Computed values

compound & symmetry & functional & remark & result \\
\hline
Mg3AlGaO6 & R3m & OFR2 & - & unit cell volume (hexagonal axes, Z = 3) 355.7 Å³ \\
YBi15O24 & Pm & r²SCAN+rVV10 & - & unit cell volume (Z = 1) 659.6 Å³ \\
CsLiSnCl6 & P312 & HSE06 & - & unit cell volume 295.7 Å³; number of formula units Z 1 \\
germanium & - & GFN1-xTB (tight binding) & - & unit cell volume (8 atoms) 195.1 Å³; volume per atom 24.38 Å³ \\
Hf2FeSi2 & C2/m & r2SCAN & - & unit cell volume (Z = 4) 313.0 Å³ \\
YAl4BN6 & P3m1 & PBE & - & unit cell volume 132.1 Å³; number of atoms in the cell 12 \\
NiCu2Sn & Pmmn & PET-OMat-S (machine-learned potential) & - & unit cell volume 110.5 Å³; number of atoms in the cell 8; volume per atom 13.81 Å³ \\
ScFe4Si2 & Pnnm & r2SCAN & - & unit cell volume (14 atoms) 184.5 Å³ \\
Ca2GeS3 & C2/c & SevenNet-l3i5 (machine-learned potential) & - & unit cell volume 548.9 Å³; number of formula units Z 4; volume per atom 22.87 Å³ \\
Hf11N12 & P-3m1 & r2SCAN & - & unit cell volume (23 atoms) 270.2 Å³ \\
hexagonal close-packed argon & - & HSE06+D3 & doubtful: two programs disagree under rVV10 & unit cell volume 84.91 Å³; number of atoms in the cell 2; volume per atom 42.46 Å³ \\
HfNiSi & R-3m & r²SCAN+rVV10 & - & unit cell volume (hexagonal axes, 36 atoms) 578.8 Å³ \\
GdFe2Ni3 & P6/mmm & PBE & - & unit cell volume (Z = 1) 85.68 Å³; volume per atom 14.28 Å³ \\
K2NdBr5 & Pnma & r²SCAN+rVV10 & - & unit cell volume 1000 Å³; number of atoms in the cell 32 \\
Zr3TiBi2P2 & P3m1 & HSE06 & - & unit cell volume 166.4 Å³; number of atoms in the cell 8 \\
HgGeS & P21/m & r²SCAN+rVV10 & - & unit cell volume (Z = 2) 145.5 Å³ \\